DFT results

Crystal & Space group & Theory & Result \\
\hline
ZrSnS$_{4}$ & I$\bar{4}$ & LDA & volume of the conventional unit cell 304.8 Å³; number of formula units Z 2 \\
WTa$_{6}$ & C2/m & r²SCAN & unit cell volume (14 atoms) 248.3 Å³; volume per atom 17.74 Å³ \\
Be$_{3}$CoO$_{4}$ & I$\bar{4}$2m & PET-OMat-S (machine-learned potential) & volume of the conventional unit cell (Z = 2) 130.4 Å³; volume per atom 8.152 Å³ \\
ZrWN$_{2}$ & P$\bar{6}$m2 & PET-OMAD-S (machine-learned potential) & volume of the conventional unit cell (4 atoms) 50.18 Å³ \\
MnGeN$_{2}$ (manganese germanium nitride) & Pna2$_{1}$ & r²SCAN & cell volume 189.4 Å³; number of formula units Z 4 \\
CaPdCd & Pnma & r²SCAN & unit-cell volume 267.7 Å³; number of atoms in the cell 12 \\
Cs$_{2}$NaCaF$_{5}$ & Imma & r²SCAN & volume of the unit cell (36 atoms) 722.9 Å³ \\
Pd$_{8}$AuZn$_{2}$ & C2/m & GGA-PBEsol & cell volume V (Z = 2) 319.0 Å³ \\
C14 YOs$_{2}$ & - & B3LYP & volume of the unit cell 220.3 Å³; number of atoms in the cell 12; volume per atom 18.36 Å³ \\
Th(PO$_{4}$)F & P2$_{1}$/m & r²SCAN & unit-cell volume 208.5 Å³; number of formula units Z 2; volume per atom 14.89 Å³ \\
Sr2Pt2Si5Ge & Amm2 & GGA-PBEsol & volume of the conventional unit cell 370.2 Å³; number of atoms in the cell 20; volume per atom 18.51 Å³ \\
Rh$_{2}$CuAl & P4/mmm & r²SCAN & volume of the conventional unit cell 51.69 Å³; number of atoms in the cell 4 \\
Heusler Zr$_{2}$TiAl & - & GGA-PBEsol & conventional cell volume (16 atoms) 307.3 Å³ \\
Si$_{3}$CGe$_{2}$ & I$\bar{4}$m2 & PET-OMat-S (machine-learned potential) & cell volume 208.8 Å³; number of atoms in the cell 12; volume per atom 17.40 Å³ \\
TaCo$_{2}$Ni & P4/mmm & GGA-PBEsol & unit cell volume (Z = 1) 46.72 Å³; volume per atom 11.68 Å³ \\
ZrIrRhIn & I$\bar{4}$m2 & r²SCAN & cell volume (Z = 2) 135.9 Å³; volume per atom 16.99 Å³ \\
Co$_{6}$CuPd & Pmm2 & EAM (force field) & unit-cell volume 93.82 Å³; number of atoms in the cell 8; volume per atom 11.73 Å³ \\
SnPt$_{2}$SSe$_{5}$ & P3m1 & rev-vdW-DF2 & cell volume 198.2 Å³; number of formula units Z 1; volume per atom 22.02 Å³ \\
Sn$_{3}$Ta$_{5}$O$_{15}$ & P4bm & r²SCAN & conventional cell volume (Z = 2) 635.3 Å³; volume per atom 13.81 Å³ \\
Fe$_{5}$AlB$_{2}$ & I4/mcm & r²SCAN & unit cell volume 326.1 Å³; number of atoms in the cell 32; volume per atom 10.19 Å³ \\
Nb$_{2}$W$_{2}$C$_{3}$ & R3m & PET-OMAD-S (machine-learned potential) & conventional cell volume (hexagonal axes) 243.3 Å³; number of atoms in the cell 21 \\
Mg$_{3}$CoCr$_{8}$O$_{16}$ & Cm & PBE+U & unit cell volume (56 atoms) 607.6 Å³ \\
ZrPt$_{5}$ & Cmmm & r²SCAN & unit cell volume (Z = 2) 192.0 Å³; volume per atom 16.00 Å³ \\
ThOTe (thorium oxytelluride) & P4/nmm & r2SCAN+rVV10 & cell volume V (6 atoms) 130.3 Å³ \\